Calculated properties

| Compound | Symmetry | Method | Magnetic moment [μB per formula unit] |
|---|---|---|---|
| hexagonal B2 C6 Ca1 | P6/mmm, hexagonal | r2SCAN | 0.00 |
| YBiMoO6 | Pca21 | r2SCAN | 0.00 |